DFT results

Formula; Theory; Remark; Result; experiment
P-3m1 Rb2PtC2(10-10) on P31c Si3N4(10-10); r²SCAN+rVV10 with HSE06 band edges; -; "valence band offset E_v(Rb₂PtC₂) − E_v(Si₃N₄) 0.958 eV; conduction band offset E_c(Rb₂PtC₂) − E_c(Si₃N₄) -3.70 eV"; -
ZrO₂(100) [Pca2₁]/ZnO(10-10) [P6₃mc] interface, coincidence cell 2; r²SCAN+rVV10 with HSE06 band edges; -; "valence band offset E_v(ZrO₂) − E_v(ZnO) -1.13 eV; conduction band offset E_c(ZrO₂) − E_c(ZnO) 1.85 eV"; -
I-42d ZnSnAs2(100) on I-42d CdGeAs2(100), fit 3; r²SCAN+rVV10; not checked against measurements; "valence band offset E_v(ZnSnAs₂) − E_v(CdGeAs₂) 0.05 eV; conduction band offset E_c(ZnSnAs₂) − E_c(CdGeAs₂) 0.21 eV"; -
LaN(100) [Fm-3m]/MgO(100) [Fm-3m] interface; r²SCAN+rVV10 with HSE06 band edges; -; "valence band offset E_v(LaN) − E_v(MgO) 2.89 eV; conduction band offset E_c(LaN) − E_c(MgO) -3.16 eV"; -
Bi₂TeO₅(100) [Aem2]/SnO(001) [P4/nmm] interface; r²SCAN+rVV10 with HSE06 band edges; -; "valence band offset E_v(Bi₂TeO₅) − E_v(SnO) -2.24 eV; conduction band offset E_c(Bi₂TeO₅) − E_c(SnO) 0.60 eV"; -
CuRhO₂(01-12) [R-3m]/ZnAl₂Te₄(100) [I-4] interface, coincidence cell 2; r²SCAN+rVV10 with HSE06 band edges; -; "valence band offset E_v(CuRhO₂) − E_v(ZnAl₂Te₄) -0.256 eV; conduction band offset E_c(CuRhO₂) − E_c(ZnAl₂Te₄) -0.161 eV"; -
Lu₂Sn₂O₇(110) [Fd-3m]/Sr₂SnS₄(010) [Ama2] interface, coincidence cell 2; r²SCAN+rVV10 with HSE06 band edges; -; "valence band offset E_v(Lu₂Sn₂O₇) − E_v(Sr₂SnS₄) -1.06 eV; conduction band offset E_c(Lu₂Sn₂O₇) − E_c(Sr₂SnS₄) -0.195 eV"; -
P63mc ZnS(10-10) [4H polytype] on Fm-3m PbSe(111); r²SCAN+rVV10 with HSE06 band edges; -; "valence band offset E_v(ZnS) − E_v(PbSe) -1.86 eV; conduction band offset E_c(ZnS) − E_c(PbSe) 1.27 eV"; -
F-43m GaAs(111)B on P63/mmc SrIn2P2(0001); r²SCAN+rVV10 with HSE06 band edges; -; "valence band offset E_v(GaAs) − E_v(SrIn₂P₂) -0.193 eV; conduction band offset E_c(GaAs) − E_c(SrIn₂P₂) 0.111 eV"; -
PrN(100) [Fm-3m]/Bi₂Se₃O₁₀(100) [C2/c] interface; r²SCAN+rVV10 with HSE06 band edges; 4f levels left out; valence band offset E_v(PrN) − E_v(Bi₂Se₃O₁₀) 3.71 eV; -
InN(10-10) [P6₃mc]/BaMg₂As₂(10-11) [P-3m1] interface; r²SCAN+rVV10 with HSE06 band edges; -; "valence band offset E_v(InN) − E_v(BaMg₂As₂) -0.61 eV; conduction band offset E_c(InN) − E_c(BaMg₂As₂) -1.50 eV"; -
ZrO₂(210) [Pca2₁]/LiCoO₂(0001) [R-3m] interface; r²SCAN+rVV10 with HSE06 band edges; -; "valence band offset E_v(ZrO₂) − E_v(LiCoO₂) -0.08 eV; conduction band offset E_c(ZrO₂) − E_c(LiCoO₂) 1.17 eV"; the interface of ZrO2 with LiCoO2: valence band offset 1.7 eV (in size, film, ZrO2 sputter-deposited on LiCoO2, XPS core levels)